When cubic Laves phase ZrNi₂ is calculated with rSCAN, the conventional cell volume (24 atoms) is 329.4 Å³. When tetragonal LiLuF₄ is calculated with AM05, the conventional cell volume is 280.6 Å³ and the number of formula units Z is 4. When Hf₃Mn₄Ge₄ (space group #71) is calculated with r²SCAN, the conventional cell volume is 356.6 Å³ and the number of atoms in the cell is 22. When WMoSe4 (space group P-6m2) is calculated with r2SCAN+rVV10, the conventional cell volume is 124.2 Å³, the number of formula units Z is 1 and the volume per atom is 20.69 Å³. When TaHf₂Mo₃Al₂ (space group #5) is calculated with r²SCAN, the conventional cell volume is 273.6 Å³ and the number of atoms in the cell is 16. We ran HSE06 on Ti₅MoC₃N₃ (space group #156) and found that its conventional cell volume (12 atoms) is 116.2 Å³. We ran r2SCAN+D3(BJ) on NaK₂Cl₃ (space group #139) and found that its conventional cell volume (Z = 2) is 330.7 Å³. We ran r2SCAN+rVV10 on AgGa₂AsTe₂ (space group #119) and found that its conventional cell volume is 329.2 Å³ and its number of formula units Z is 2. When UW4C4 (space group I4/m) is calculated with r²SCAN, the conventional cell volume (18 atoms) is 221.4 Å³. We ran r²SCAN on Sr₂TmTaO₆ (space group #14) and found that its conventional cell volume is 276.0 Å³ and its number of atoms in the cell is 20. When PtCuPS₂ (space group #36) is calculated with LDA, the conventional cell volume (Z = 4) is 319.7 Å³ and the volume per atom is 15.98 Å³. We ran PET-OMAD-S (machine-learned potential) on Mg₂Cd₂TeSe₃ (space group #42) and found that its conventional cell volume (32 atoms) is 917.5 Å³.